Calculations on Ga$_{Al}$ (5-fold site) in Al$_{3}$MgBa$_{2}$Ge$_{4}$ (C222) (1 of 9 replaced) with HSE06 yield a mean density of states in a window of roughly ±0.4 eV centred on E$_{F}$ of 0.236 states/eV per atom.
Calculations on neutral B$_{i}$ in Zn$_{10}$Cu$_{2}$Sc (P-1) (26-atom supercell) with r²SCAN yield a mean density of states in a window of roughly ±0.4 eV centred on E$_{F}$ of 0.236 states/eV per atom.
Calculations on TiCr$_{2}$Te$_{2}$Se$_{2}$ (Cm) (superlattice with 1/1 periodicity) with r²SCAN yield a mean density of states in a window of roughly ±0.4 eV centred on E$_{F}$ of 0.300 states/eV per atom, a spin polarization P close to the Fermi level of 91.46 % and a largest on-site spin moment of 3.582 μB.
Calculations on Al$_{2}$TaF$_{8}$ (C2/m) with r²SCAN (remark: doubtful: a missing or small moment may come from starting with too little spin, or none) yield a mean density of states in a window of roughly ±0.4 eV centred on E$_{F}$ of 0.439 states/eV per atom.
Calculations on Cu$_{2}$Au$_{8}$Mn (C2/m) with AM05 yield a mean density of states in a window of roughly ±0.4 eV centred on E$_{F}$ of 0.307 states/eV per atom, a spin polarization P close to the Fermi level of -8.34 % and a largest on-site spin moment of 3.943 μB.
With vdW-DF3-opt2, we obtain for PbP (C2/m) a mean density of states in a window of roughly ±0.4 eV centred on E$_{F}$ of 0.446 states/eV per atom.
Calculations on RuTeCl (P1) with rev-vdW-DF2 yield a mean density of states in a window of roughly ±0.4 eV centred on E$_{F}$ of 0.503 states/eV per atom.
Calculations on Co$_{3}$AsO$_{8}$ (R-3m) with r²SCAN (remark: doubtful: the average over energy may be far from the value at the Fermi level itself, and can even change the other way) yield a mean density of states in a window of roughly ±0.4 eV centred on E$_{F}$ of 0.480 states/eV per atom.
Calculations on neutral Ca$_{Ag}$ in AgCa$_{2}$ (Pnma) (24-atom supercell) with LDA yield a mean density of states in a window of roughly ±0.4 eV centred on E$_{F}$ of 0.898 states/eV per atom.
Calculations on CoCuAl2 (Cmme) with MS-B86bl yield a mean density of states in a window of roughly ±0.4 eV centred on E$_{F}$ of 0.159 states/eV per atom.
Calculations on Cd$_{Mg}$ (site 1 of 3) in Ga$_{2}$Mg$_{6}$Sr (P4/mmm) (1 of 24 replaced) with HSE06 yield a mean density of states in a window of roughly ±0.4 eV centred on E$_{F}$ of 0.329 states/eV per atom.
With r2SCAN+SOC, we obtain for PtSbAs (P2$_{1}$/c) a mean density of states in a window of roughly ±0.4 eV centred on E$_{F}$ of 0.172 states/eV per atom.
With PBEsol, we obtain for CuUKS$_{3}$ (Cmcm) (+1.5% uniaxial deformation along [001]) a mean density of states in a window of roughly ±0.4 eV centred on E$_{F}$ of 0.958 states/eV per atom, a spin polarization P close to the Fermi level of 97.42 %, a largest on-site spin moment of 1.786 μB, a strain energy of 1.724 meV per atom and a σ (uniaxial, tension positive) of 1.627 GPa.
Calculations on CdNi$_{4}$Pr (F-43m) with PBEsol yield a mean density of states in a window of roughly ±0.4 eV centred on E$_{F}$ of 1.744 states/eV per atom, a spin polarization P close to the Fermi level of 69.21 % and a largest on-site spin moment of 1.636 μB.
Calculations on MnP-type zirconium monotelluride with HSE06 yield a mean density of states in a window of roughly ±0.4 eV centred on E$_{F}$ of 0.335 states/eV per atom.
Calculations on Zn$_{3}$Co$_{2}$MgSi$_{2}$ (P3m1) with r²SCAN yield a mean density of states in a window of roughly ±0.4 eV centred on E$_{F}$ of 0.293 states/eV per atom.
Calculations on neutral V$_{C}$ (site 1 of 4) in Ti$_{6}$Hf$_{2}$C$_{5}$ (Cm) (26-atom supercell) with r2SCAN+SOC yield a mean density of states in a window of roughly ±0.4 eV centred on E$_{F}$ of 0.575 states/eV per atom.
Calculations on Ga$_{3}$Al$_{3}$Rh$_{4}$Ir$_{2}$ (Pmmm) (+0.8% uniaxial deformation along [100]) with v2-sregTM (remark: doubtful: the average over energy may be far from the value at the Fermi level itself, and can even change the other way) yield a mean density of states in a window of roughly ±0.4 eV centred on E$_{F}$ of 0.360 states/eV per atom.
Calculations on SrCaPd2CuGe3 (P1) (+2% uniaxial strain along [001]) with BLYP yield a mean density of states in a window of roughly ±0.4 eV centred on E$_{F}$ of 0.562 states/eV per atom.
Calculations on Sc$_{8}$AsP$_{3}$Te$_{4}$ (R-3m) with r2SCAN+SOC yield a mean density of states in a window of roughly ±0.4 eV centred on E$_{F}$ of 0.428 states/eV per atom.
With r2SCAN+SOC, we obtain for neutral H$_{i}$ in Al$_{5}$Pd$_{2}$Ba (Immm) (32-atom supercell) a mean density of states in a window of roughly ±0.4 eV centred on E$_{F}$ of 0.292 states/eV per atom.
Calculations on NiPt$_{5}$Fe$_{6}$ (Immm) ((100) in-plane biaxial strain of -1%) with PBEsol yield a mean density of states in a window of roughly ±0.4 eV centred on E$_{F}$ of 0.789 states/eV per atom, a spin polarization P close to the Fermi level of -26.46 %, a largest on-site spin moment of 2.843 μB, a strain energy of 2.402 meV per atom and an average of the two in-plane principal stresses (tension taken as positive) of -3.084 GPa.
With r2SCAN+SOC, we obtain for Al$_{2}$AuNb (P4/mmm) a mean density of states in a window of roughly ±0.4 eV centred on E$_{F}$ of 0.339 states/eV per atom.
Calculations on Al$_{7}$Ni$_{2}$Nb$_{2}$Ta (Cm) (+1.5% uniaxial deformation along [010]) with HSE06 yield a mean density of states in a window of roughly ±0.4 eV centred on E$_{F}$ of 0.379 states/eV per atom.
Calculations on Zr$_{Ti}$ (3-fold site) in Ti$_{3}$C$_{2}$Si (P6$_{3}$/mmc) (1 of 24 replaced) with r²SCAN yield a mean density of states in a window of roughly ±0.4 eV centred on E$_{F}$ of 0.301 states/eV per atom.
With r²SCAN, we obtain for Al$_{2}$ZnCu$_{3}$ (Imma) a mean density of states in a window of roughly ±0.4 eV centred on E$_{F}$ of 0.168 states/eV per atom.
With rev-vdW-DF2, we obtain for F substituting for S (site 7 of 7) in W3ReS7Se (P3m1) (1 in 21) a mean density of states in a window of roughly ±0.4 eV centred on E$_{F}$ of 0.308 states/eV per atom.
With r²SCAN, we obtain for AuPdPt$_{4}$ (P2/m) a mean density of states in a window of roughly ±0.4 eV centred on E$_{F}$ of 1.275 states/eV per atom, a Γ-point frequency of the computational cell's topmost phonon branch of 198.7 cm^-1 and a mixing enthalpy with respect to I4/mmm Pt$_{2}$Pd and I4/mmm Pt$_{2}$Au of -8.207 meV per atom.
With r2SCAN+rVV10, we obtain for neutral O$_{i}$ in Nb$_{2}$PdS$_{2}$Se$_{4}$ (C2/m) (27-atom supercell) a mean density of states in a window of roughly ±0.4 eV centred on E$_{F}$ of 0.173 states/eV per atom.
With r2SCAN+SOC, we obtain for RhTi$_{2}$N (R-3m) a mean density of states in a window of roughly ±0.4 eV centred on E$_{F}$ of 0.663 states/eV per atom.
With optPBE-vdW, we obtain for Ag$_{Pt}$ in Al$_{3}$NiPtCo (P4/mmm) (1 of 8 replaced) a mean density of states in a window of roughly ±0.4 eV centred on E$_{F}$ of 0.442 states/eV per atom.
Calculations on Pd$_{3}$NiLa$_{2}$As$_{4}$ (C222) with optB88-vdW yield a mean density of states in a window of roughly ±0.4 eV centred on E$_{F}$ of 0.412 states/eV per atom.